DFT results

We ran HSE06 on a random alloy of Bi1.5La0.5O2Te in I4/mmm and found that its gaps to the conduction edge at other points (zone-boundary point k = (0.5, 0.5, 0)) is 1.26 eV.